{"compound": "SrMg₂Au", "space_group": "Cmcm, #63", "method": "r2SCAN", "number of electrons in occupied 5d states per Au atom": 9.8, "Au 5d-band center vs. E_F (occupied states) [eV]": -4.98}
{"compound": "Mg2IrAl3", "space_group": "R-3m", "method": "r2SCAN", "number of electrons in occupied 5d states per Ir atom": 8.4, "Ir 5d-band center vs. E_F (occupied states) [eV]": -3.36, "number of electrons in occupied 3p states per Al atom": 2.7, "Al 3p-band center vs. E_F (occupied states) [eV]": -4.09}